DFT results

Q: What does PET-OMat-S (machine-learned potential) give for SnSi3C (R3m)?
A: The cell volume (hexagonal axes, 30 atoms) is 561.8 Å³.

Q: What does DFT (PBEsol) give for Na2SnMoO6 (R-3)?
A: The cell volume (hexagonal axes) is 351.7 Å³ and the number of atoms in the cell is 30.